Simulation summary

Compound	Symmetry	Functional	Result
ordered Hf₀.₅Zr₀.₅	P6̄m2, No. 187	r2SCAN	cell volume V (6 atoms) 134.9 Å³
CsLiSn2S5	P1	r2SCAN	volume of the conventional unit cell 522.9 Å³; number of formula units Z 2; volume per atom 29.05 Å³
Na2YScSe2S2	P2/m	PBEsol	unit cell volume 178.8 Å³; number of formula units Z 1
Hf₂V₂C₃N	Pmmm, No. 47	HSE06	conventional cell volume 85.37 Å³; number of atoms in the cell 8
ZrAl	P4/mmm, No. 123	PET-OMAD-S (machine-learned potential)	cell volume V 37.55 Å³; number of formula units Z 1
La9YMg2	P4/mmm	r2SCAN	volume of the conventional unit cell 420.1 Å³; number of atoms in the cell 12; volume per atom 35.01 Å³
CrWN₂	P3̄m1, No. 164	PBE	volume of the unit cell 36.96 Å³; number of atoms in the cell 4
NbMoIr₂Al₄	P4̄m2, No. 115	PBEsol	unit cell volume 119.9 Å³; number of formula units Z 1
Cu₂NiF₆	C2/m, No. 12	r2SCAN+U	unit cell volume (18 atoms) 200.9 Å³
strontium (Sr)	Fm3̄m, No. 225	r2SCAN+D3	conventional cell volume 223.9 Å³; number of atoms in the cell 4
Mo₃C	R3̄c, No. 167	r2SCAN	cell volume (hexagonal axes, Z = 6) 319.9 Å³; volume per atom 13.33 Å³
YLu₃O₆	R3, No. 146	MACE-MPA-0+D3(BJ) (machine-learned potential)	unit cell volume (hexagonal axes) 409.4 Å³; number of formula units Z 3
Y4Au2InGa	R-3m	r2SCAN	unit cell volume (hexagonal axes, 24 atoms) 576.8 Å³
ZnAgIn₂Al₆	Amm2, No. 38	HSEsol	unit cell volume 383.3 Å³; number of formula units Z 2
ordered Cd₀.₅Zn₀.₅SiAs₂	I4̄, No. 82	r2SCAN	volume of the conventional unit cell (16 atoms) 363.1 Å³; volume per atom 22.70 Å³
Ba3Y4O9	R-3c	r2SCAN	unit cell volume (hexagonal axes) 1634 Å³; number of atoms in the cell 96; volume per atom 17.02 Å³